DFT results

Crystal & Space group & Functional & Remark & Result \\
\hline
orthorhombic B3 Ta4 & Pmmn, no. 59 & DFT (r2SCAN) & - & total magnetic moment 0.00 μB per formula unit \\
orthorhombic Al1 Cu1 S3 Se2 Zn3 & C222, no. 21 & hybrid DFT (HSE06) & - & magnetic moment per formula unit 0.00 μB \\
cubic Cs1 F6 Hf1 Rb1 & F$\bar{4}$3m, no. 216 & DFT (r2SCAN) & - & net magnetic moment 0.00 μB per formula unit \\
cubic Ag1 Co1 F4 & P2$_1$3, no. 198 & DFT (r2SCAN) & another spin order may be lower & net moment per formula unit 4.00 μB \\